{"formula": "cubic erbium(III) hydride", "xc": "r2SCAN", "unscreened intraband plasma energy [eV]": 1.60, "lowest plasmon frequency [eV]": 11.75, "solar energy absorption of an opaque layer [%]": 62, "luminous transmittance of a 10 nm thick film [%]": 34, "average interband ε₂ between 800 and 2500 nm": 8.2}
{"formula": "Ti3MnIr2", "sg": "#123", "xc": "r2SCAN", "unscreened intraband plasma energy [eV]": 3.87, "smallest principal value of unscreened ħω_p [eV]": 2.56, "lowest plasmon frequency [eV]": 13.27, "solar energy absorption of an opaque layer [%]": 43, "luminous transmittance of a 10 nm thick film [%]": 14, "bandwidth of hyperbolic dispersion [eV]": 0.00}
{"formula": "Ti2Rh2Zn3", "sg": "C2/m", "xc": "r2SCAN", "unscreened intraband plasma energy [eV]": 2.92, "smallest principal value of unscreened ħω_p [eV]": 2.77, "lowest plasmon frequency [eV]": 13.31, "solar energy absorption of an opaque layer [%]": 46, "luminous transmittance of a 10 nm thick film [%]": 21, "bandwidth of hyperbolic dispersion [eV]": 0.00}
{"formula": "Y2C2Se", "sg": "#15", "xc": "r2SCAN", "unscreened intraband plasma energy [eV]": 1.98, "smallest principal value of unscreened ħω_p [eV]": 1.05, "lowest plasmon frequency [eV]": 16.01, "solar energy absorption of an opaque layer [%]": 54, "bandwidth of hyperbolic dispersion [eV]": 1.39}